DFT results

1. melilite-type ZnCa₂Ge₂O₇: r2SCAN meta-GGA unit cell volume 326.4 Å³, number of formula units Z 2
2. trigonal Zn₂SSe (P3m1): Stillinger-Weber (force field) unit cell volume 85.73 Å³, number of formula units Z 1
3. rhombohedral Zn₄BeS₄Se (R3m): r2SCAN meta-GGA unit cell volume (hexagonal axes) 575.5 Å³, number of atoms in the cell 30, volume per atom 19.18 Å³
4. orthorhombic InS (Pnnm): HSE06 hybrid DFT unit cell volume (Z = 4) 204.2 Å³
5. triclinic SrMgMnP₂O₈ (P-1): r²SCAN+U unit cell volume 314.3 Å³, number of atoms in the cell 26
6. tetragonal Mg₂Ba₃ (P4/mmm): r2SCAN meta-GGA unit cell volume (Z = 2) 470.2 Å³, volume per atom 47.02 Å³
7. tetragonal Sn₄PbTe₅ (I4/mmm): rSCAN unit cell volume 658.2 Å³, number of atoms in the cell 20
8. TaNb2Cu6In3 (Cmmm): HISS unit cell volume 374.7 Å³, number of formula units Z 2, volume per atom 15.61 Å³